Al4Ru5Hf (P4/mmm) | DFT (r2SCAN) | field gradient Vzz (Hf) -0.99 ×10²¹ V/m² | field gradient's asymmetry (Hf) 0.00 | quadrupole coupling size (Hf) 80.6 MHz | highest NQR line (Hf) 17.3 MHz
Al4Ni2Fe (R-3m) | DFT (r2SCAN) | field gradient Vzz (Fe) -4.05 ×10²¹ V/m² | field gradient's asymmetry (Fe) 0.34 | field gradient Vzz (Ni) 1.10 ×10²¹ V/m² | field gradient's asymmetry (Ni) 0.52 | quadrupole coupling size (Ni) 4.32 MHz | highest NQR line (Ni) 2.26 MHz
Be2Na2F7 (C2/m) | DFT (r2SCAN) | field gradient Vzz (Na) -1.44 ×10²¹ V/m² | field gradient's asymmetry (Na) 0.93 | quadrupole coupling size (Na) 3.63 MHz | highest NQR line (Na) 2.06 MHz | field gradient Vzz (Be) -0.48 ×10²¹ V/m² | field gradient's asymmetry (Be) 0.94
Na3(CO3)Cl (R-3c) | DFT (r2SCAN) | field gradient Vzz (O) 12.3 ×10²¹ V/m² | field gradient's asymmetry (O) 0.94 | quadrupole coupling size (O) 7.62 MHz | highest NQR line (O) 2.04 MHz | field gradient Vzz (Cl) -3.08 ×10²¹ V/m² | field gradient's asymmetry (Cl) 0.00